Calculated properties

* tetragonal Pt2FeLi (P4/mmm): r2SCAN total magnetic moment per formula unit 0.00 μB
* trigonal Tc2FeRbO8 (P-3m1): r2SCAN+U total spin moment 3.0 μB per formula unit
* monoclinic Zn2K2TeS4 (C2/m): r2SCAN+rVV10 magnetic moment per formula unit 0.00 μB
* trigonal thallous nitrite (P3_121): HSE06 magnetic moment 0.00 μB per formula unit